Calculated properties

r2SCAN run on HfZrNi₄Ga₂ (P6̄m2) finished: stiffness matrix element C11 = 285 GPa, stiffness matrix element C12 = 129 GPa, stiffness matrix element C13 = 108 GPa, stiffness matrix element C33 = 269 GPa, stiffness matrix element C44 = 63.3 GPa
PBEsol run on NaLiCuPS4 (I-4), +0.8% biaxial strain in the (001) plane finished: theoretical band gap = 1.84 eV
r2SCAN with HSE06 band edges run on aragonite CaCO3 (Pnma), interstitial Li, in the growth that favours it most finished: ΔE_f(q = +1) with the Fermi energy at the VBM = -2.31 eV
r2SCAN run on Ra₂H₃Cl (P3̄m1) finished: E_f = -1.15 eV/atom
r2SCAN run on CsLiHgS₂ (I4̄m2) finished: mean atomic volume = 26.0 Å³/atom
r2SCAN with HSE06 band edges run on Hf2Si on Si(001), with segregated As (remark: this method failed its lab check) finished: Schottky barrier Φ_n = 0.27 eV, Schottky barrier Φ_p = 0.85 eV
r2SCAN+rVV10 run on Ba₂SrIn₂Bi₄ (C2/m) finished: imaginary dielectric function ε_2 (interband only) at 3 eV = 18, imaginary dielectric function ε_2 (interband only) at 5 eV = 5.7
r2SCAN run on Li₂CaAs (R3m) finished: modulus of rigidity = 28 GPa, Young's modulus = 67 GPa